Crystal	Symmetry	Theory	Result
tetragonal SrTiPd2Al	I-4m2	PBEsol+DMFT	Sommerfeld coefficient γ 22.635 mJ/(mol K²)
pyrochlore lanthanum zirconate (La2Zr2O7)	-	r2SCAN, harmonic, at constant volume	molar heat capacity at constant volume at 298 K (harmonic, r²SCAN) 222 J/(mol K)